Calculated properties

1. Sr-Mg-Ag compound SrMg₃Ag₂ (space group P6/mmm): rev-vdW-DF2 density of states within about 0.2 eV of the Fermi level 0.526 states/eV per atom
2. Nb-Rh-Fe compound NbRh₂Fe (space group P4/mmm): DFT-PBEsol density of states within about 0.2 eV of the Fermi level 0.965 states/eV per atom, mean Fermi velocity 2.865 10⁵ m/s, spin polarisation near the Fermi level -61.49 %, largest spin moment on one atom 2.809 μB, magnetocrystalline anisotropy (positive for an easy axis) 0.006 meV/atom, magnetocrystalline anisotropy per volume (positive for an easy axis) 0.064 MJ/m³
3. Sc₃CoIn₃Ge₂ (scandium cobalt indium germanide) (space group P6̄2m): optPBE-vdW density of states within about 0.2 eV of the Fermi level 0.394 states/eV per atom
4. TiV2MoN4 (space group P3m1): BLYP density of states within about 0.2 eV of the Fermi level 0.543 states/eV per atom